DFT results

| Compound | Symmetry | System | observed | Functional | Remark | Result |
|---|---|---|---|---|---|---|
| PdF2-type NiF<sub>2</sub> | - | - | NiF2 (P42/mnm): band gap = 9.0 eV | DFT-HSE06 | - | calculated least direct gap 5.94 eV |
| AgAlPbO4 | I-4 | - | - | MACE-MPA-0 (machine-learned potential) | - | volume 17 Å³/atom |
| monoclinic HfO<sub>2</sub> | P2<sub>1</sub>/c | (Sr<sub>Hf</sub> + Sr<sub>Hf</sub>) complex | - | DFT-HSE06 | the host may rearrange around Sr_Hf–Sr_Hf(0); the host may rearrange around Sr_Hf(0) | binding energy (positive if they attract) (between neutral defects) 1.35 eV |
| CsGdSiS<sub>4</sub> | P2<sub>1</sub>2<sub>1</sub>2<sub>1</sub> | - | - | r²SCAN+rVV10 shifted to the HSE06 gap | - | refractive index at long wavelengths 2.13; electronic permittivity 4.54; refractive index at 589 nm 2.20; birefringence at long wavelengths 0.061; birefringence at 589 nm 0.075; Abbe number 22 |
| Ca<sub>3</sub>Al<sub>2</sub>O<sub>6</sub> | I4/mmm | Cl<sub>O</sub> center, at (0, 0, 0.3) on a 4e lattice site | - | r²SCAN with HSE06 band edges | - | zero phonon line (hole capture at charge 0) 3.08 eV; relaxation energy (hole capture at charge 0) 1.46 eV; mean phonon energy (hole capture at charge 0) 69 meV; lower bound on the Huang Rhys factor (hole capture at charge 0) 21.0; classical barrier to nonradiative capture (hole capture at charge 0) 0.45 eV; emission peak if radiative (hole capture at charge 0) 1.62 eV |
| Cs3InAs2 | Pbca | - | - | r²SCAN+rVV10 | - | formation energy -0.6 eV/atom |
| CdBeSe<sub>2</sub> | I-42d | - | - | DFT-r2SCAN | signs depend on the cell's orientation | Pockels coefficient (r63) -2.46 pm/V; Pockels coefficient (r41) -1.69 pm/V |
| TlAgHfCl6 | P-31c | - | - | r²SCAN+rVV10 | - | energy above hull 46 meV/atom; cohesive energy 3.86 eV/atom; density 4.45 g/cm³; formation energy with spin-orbit coupling -1.607 eV/atom |
| K<sub>2</sub>AuBi | Cmcm | - | - | PET-OMAD-S (machine-learned potential) | - | shear modulus (Hill average) 6.74 GPa; Young's modulus (Hill average) 17.71 GPa; Poisson's ratio (Hill average) 0.314; longitudinal speed of sound in a polycrystal 2.057 km/s; transverse speed of sound in a polycrystal 1.071 km/s; elastic Debye temperature 109.9 K |
| YAu3Ga2 | C2/m | - | - | DFT-r2SCAN | - | volume 19 Å³/atom |
| RbAuF4 | I4/mcm | - | - | DFT-r2SCAN | - | strongest infrared line 583 cm-1; strongest infrared line's intensity 321 km/mol; total infrared intensity 759 km/mol; highest polar longitudinal frequency 632 cm-1 |
| MgZnSe2 | I-42d | interstitial Se | - | r²SCAN+rVV10 with HSE06 band edges | - | transition level above valence band (+2/+1) 0.28 eV; transition level below conduction band (+2/+1) 2.78 eV; transition level above valence band (+1/0) 0.33 eV; transition level below conduction band (+1/0) 2.73 eV; transition level above valence band (0/-1) 2.95 eV; transition level below conduction band (0/-1) 0.11 eV |
| Ba2Pd4Ga3Si | P-4m2 | - | - | DFT-r2SCAN | - | plasma frequency 4.13 eV; rms Fermi velocity 5.00 ×10⁵ m/s; resistivity times mean free path 15.7 ×10⁻¹⁶ Ω m²; lowest plasma frequency 2.35 eV; highest plasma frequency 4.78 eV; resistivity times mean free path along best axis 11.9 ×10⁻¹⁶ Ω m² |
| brownmillerite Ca<sub>2</sub>Cr<sub>2</sub>O<sub>5</sub> | - | - | - | r²SCAN+U shifted to the HSE06 gap | - | calculated onset above band gap 0.22 eV; onset of direct absorption at 10 per μm 4.13 eV; direct absorption at 589 nm 0.00 per μm; efficiency of an ideal solar cell 0.5 μm thick by direct absorption 8.7 % |
| HfMoP | P-62m | - | - | DFT-r2SCAN | - | states at the Fermi level per eV per atom of its element (Hf 5d) 0.22; states at the Fermi level per eV per atom of its element (Mo 4d) 0.65; states at the Fermi level per eV per atom of its element (P 3p) 0.070 |
| a-Ta<sub>4</sub>Si | - | - | - | DFT-r2SCAN | a learned potential made the glass | Kubo-Greenwood resistivity at 300 K 175 μΩ cm |
| Ni<sub>7</sub>GeSb<sub>2</sub>P<sub>2</sub> | I4/mmm | - | - | DFT-r2SCAN | - | unscreened plasma energy of free electrons 4.35 eV; least unscreened plasma energy over polarisations 1.33 eV; lowest plasmon 18.57 eV; plasmonic quality −ε1/ε2 at 633 nm 0.47; sunlight absorbed by an opaque piece 33 %; daylight through a 10 nm film 22 % |
| Zr<sub>3</sub>TiSe<sub>8</sub> | Imm2 | - | - | PET-OMat-S (machine-learned potential) | - | volume 26 Å³/atom |
| Ag<sub>2</sub>AuF<sub>6</sub> | C2/c | - | - | DFT-r2SCAN | - | sizes of spin moments (with spin-orbit coupling, Ag) 0.30 μB |
| MnOF | Imma | - | - | r²SCAN+U | - | formation energy -2.4 eV/atom |
| ZrGeSe3S | Cmc21 | electrons in the conduction band | - | r²SCAN + spin-orbit coupling | The undoped crystal's own electrons and holes change the coefficient by 10 μV/K or more up to 10¹⁸ per cm³ at 900 K, and the second set's often at heavier doping and lower temperature too. Those values hang on the gap, and on giving electrons and holes the same relaxation time. r2SCAN usually makes a gap too narrow. HSE06 gives these bands a gap of 1.24 eV | highest power factor over relaxation time (300 K) 12 ×10¹⁰ W/(m K² s); highest power factor over relaxation time (600 K) 25 ×10¹⁰ W/(m K² s); highest power factor over relaxation time (900 K) 33 ×10¹⁰ W/(m K² s) |
| MgBi2O6 | P-31m | - | - | DFT-r2SCAN | doubtful | hole mass (harmonic mean over directions) 3.672 m_e |
| GaBF<sub>4</sub> | Pnma | - | - | DFT-r2SCAN | - | elastic constant (C11) 20.8 GPa; elastic constant (C12) 16.4 GPa; elastic constant (C13) 3.5 GPa; elastic constant (C22) 26.9 GPa; elastic constant (C23) 5.6 GPa; elastic constant (C33) 20.5 GPa |
| Au(001)/NaCl(110) stack | - | - | - | r²SCAN+rVV10 with HSE06 band edges | - | electron barrier 3.29 eV |
| BaIrRh<sub>2</sub>In<sub>4</sub> | R-3m | +4.5% biaxial strain in (11-20), no Poisson relaxation | - | r²SCAN+SOC | - | density of states within about 0.2 eV of the Fermi level 0.580 states/eV per atom |
| Sc<sub>2</sub>IrCu | P4/mmm | - | - | DFT-r2SCAN | - | permittivity at 633 nm (ε1) -1.1; permittivity at 633 nm (ε2) 12 |
| Sn3TeSe8 | R-3m | F on Se's site, site 18h at 0.16 0.84 0.08, in the growth that favours it most | - | r²SCAN+rVV10 with HSE06 band edges | - | formation energy with Fermi level in mid gap 0.29 eV |
| LaNiAs2 | P4/nmm | - | - | DFT-r2SCAN | - | density of states within about 0.2 eV of the Fermi level 0.723 states/eV per atom |
| PtTe2 | P-3m1 | at 300 K | - | r²SCAN+rVV10 | - | frequency below which heat is carried (50%) 61 cm-1; frequency below which heat is carried (90%) 101 cm-1 |
| SrSn<sub>4</sub>Te<sub>6</sub> | P1 | - | - | DFT-HSE06 | - | calculated band gap 0.4 eV |
| P4<sub>2</sub>/nmc HfO<sub>2</sub>(001) covered by Fm-3m Au(111) | - | - | - | r²SCAN+rVV10 | this method failed a lab check: work of separation | work of separation 0.68 J/m² |
| CsHSeO<sub>4</sub> | P2<sub>1</sub>/c | conduction electrons | - | r²SCAN + spin-orbit coupling | - | Seebeck coefficient at 600 K (doping 1e+18 per cm³) -518 μV/K; Seebeck coefficient at 600 K (doping 1e+19 per cm³) -321 μV/K; Seebeck coefficient at 600 K (doping 1e+20 per cm³) -143 μV/K |